Simulation summary

Crystal & Symmetry & Functional & Result \\
\hline
rock-salt lanthanum mononitride & No. 225 & MACE-MPA-0 (machine-learned potential) & cell volume (8 atoms) 148.9 Å³ \\
Hf₂Bi & No. 139 & r²SCAN+rVV10 & cell volume 275.2 Å³; number of formula units Z 4 \\
GeO (germanous oxide) & No. 198 & r²SCAN & cell volume (Z = 4) 115.2 Å³ \\
Cu₂Al₂SeS₃ & No. 5 & r²SCAN+rVV10 & cell volume 302.4 Å³; number of formula units Z 2 \\